Computed values

Compound & Symmetry & Functional & Remark & Result \\
\hline
tetragonal HfTiO4 (hafnium titanium oxide) & I41md, No. 109 & DFT (PBEsol) & - & cell volume (24 atoms) 273.6 Å³ \\
BaAgP & P63/mmc & PET-OMAD-S (machine-learned potential) & - & cell volume (Z = 2) 151.1 Å³ \\
tetragonal SiSe2 & P42/mnm, No. 136 & DFT (PBE) & - & cell volume 133.3 Å³; number of atoms in the cell 6 \\
orthorhombic Cu2CdSiS4 & Pmn21, No. 31 & r2SCAN meta-GGA & - & cell volume 305.8 Å³; number of formula units Z 2 \\
hexagonal RuO3 (ruthenium oxide) & P6322, No. 182 & DFT (PBEsol) & - & cell volume 83.24 Å³; number of atoms in the cell 8; volume per atom 10.40 Å³ \\
ferberite (FeWO4) & P2/c, No. 13 & DFT (PBE) & - & cell volume 135.4 Å³; number of atoms in the cell 12 \\
tetragonal intermetallic LiPmSmZn & P4mm, No. 99 & r2SCAN meta-GGA & - & cell volume 103.1 Å³; number of atoms in the cell 4; volume per atom 25.77 Å³ \\
monoclinic GaGe3C3N & Pm, No. 6 & DFT (PBEsol) & - & cell volume 94.17 Å³; number of atoms in the cell 8 \\
CaMg3Cl8 & C2/m & r²SCAN+rVV10 & - & cell volume 563.2 Å³; number of atoms in the cell 24 \\
MgTi2Au & P4/nmm & r2SCAN meta-GGA & - & cell volume (8 atoms) 144.0 Å³ \\
rhombohedral K3Ag3As2 (potassium silver arsenide) & R-3m, No. 166 & r²SCAN+rVV10 & - & cell volume (hexagonal axes, 24 atoms) 644.6 Å³ \\
cubic In & Im-3m, No. 229 & SCAN & - & cell volume (2 atoms) 53.08 Å³ \\
FeCrF6 & R-3 & r²SCAN+U & - & cell volume (hexagonal axes) 289.4 Å³; number of atoms in the cell 24 \\
RbCaHfNbO6 & F-43m & DFT (PBEsol) & - & cell volume (Z = 4) 531.4 Å³ \\
Ti2AlC MAX phase & P63/mmc & HISS & - & cell volume (8 atoms) 108.3 Å³ \\
tetragonal intermetallic HfNi & P4/nmm, No. 129 & MACE-MPA-0 (machine-learned potential) & - & cell volume (4 atoms) 65.32 Å³; volume per atom 16.33 Å³ \\
monoclinic NaCu3Sn2O6 (sodium copper tin oxide) & C2/m, No. 12 & HSEsol & - & cell volume (24 atoms) 309.6 Å³ \\
LaLuY2O6 & Cm & r2SCAN meta-GGA & - & cell volume (Z = 2) 281.5 Å³ \\
SrMgLaIn & P4mm & HSE06 hybrid DFT & - & cell volume 132.8 Å³; number of formula units Z 1 \\
monoclinic Y8MoSi7O28 & Cm, No. 8 & r²SCAN0 & - & cell volume 1155 Å³; number of atoms in the cell 88 \\
tetragonal intermetallic Mn2AgAl3 & P4/mmm, No. 123 & HSE06 hybrid DFT & doubtful & cell volume (Z = 1) 92.75 Å³ \\
cubic intermetallic In2Cu & Fm-3m, No. 225 & r2SCAN meta-GGA & - & cell volume 248.9 Å³; number of formula units Z 4 \\
15R-ZnS & - & Stillinger-Weber (force field) & - & cell volume (hexagonal axes) 592.5 Å³; number of atoms in the cell 30 \\
rhombohedral Hf2NSe2 & R-3m, No. 166 & vdW-DF-cx & - & cell volume (hexagonal axes) 269.4 Å³; number of formula units Z 3 \\
triclinic Mo4Se6TeS & P1, No. 1 & r²SCAN+D3(BJ) & - & cell volume 259.3 Å³; number of formula units Z 1 \\
hexagonal Pb2I3Br & P63mc, No. 186 & r²SCAN+rVV10 & - & cell volume (12 atoms) 485.4 Å³ \\
tetragonal intermetallic AgAuAl2 & P4mm, No. 99 & r2SCAN meta-GGA & - & cell volume 66.15 Å³; number of atoms in the cell 4 \\
monoclinic Mg2TiO4 (magnesium titanium oxide) & C2, No. 5 & r2SCAN meta-GGA & - & cell volume 1200 Å³; number of formula units Z 16 \\
orthorhombic intermetallic In13Sn3 & Amm2, No. 38 & r2SCAN meta-GGA & - & cell volume (32 atoms) 856.0 Å³ \\
hexagonal intermetallic Ti2Ga & P63/mmc, No. 194 & DFT (PBE) & - & cell volume 97.07 Å³; number of atoms in the cell 6 \\
orthorhombic BaV2O6 (barium vanadium oxide) & Pnma, No. 62 & r2SCAN meta-GGA & - & cell volume 492.1 Å³; number of formula units Z 4 \\
cubic Fe2AlGe (iron aluminum germanide) & Fm-3m, No. 225 & DFT (PBEsol) & - & cell volume (16 atoms) 181.2 Å³ \\